formula & space group & system & theory & maximum distance from O to its first-shell neighbors [Å] & mean transverse normal strain [%] \\
\hline
Ca$_{2}$CuO$_{3}$ & Immm, No. 71 & under uniaxial strain of +1% in the [001] direction & r2SCAN meta-GGA & 1.953 & -0.291 \\